| Compound | Space group | Theory | Remark | Result |
|---|---|---|---|---|
| TiMnFe2Ir2Al2 | I-4 | r2SCAN | doubtful: it includes the strain energy of another functional's geometry | E<sub>f</sub> -0.54 eV/atom |
| CsAuSe<sub>3</sub> | C2/c, #15 | r2SCAN+rVV10 | - | bulk modulus B 19 GPa |
| V<sub>3</sub>Te<sub>4</sub> | P6<sub>3</sub>/m, #176 | r2SCAN+rVV10 | - | V–Te nearest-neighbor distance 2.72 angstrom |
| Ni<sub>5</sub>Zn<sub>2</sub>Ga | I4/mmm, #139 | r2SCAN | - | 11 component of the elastic stiffness tensor in Voigt notation 274 GPa; 12 component of the elastic stiffness tensor in Voigt notation 108 GPa; 13 component of the elastic stiffness tensor in Voigt notation 175 GPa; 33 component of the elastic stiffness tensor in Voigt notation 210 GPa; 44 component of the elastic stiffness tensor in Voigt notation 127 GPa; 66 component of the elastic stiffness tensor in Voigt notation 74.5 GPa |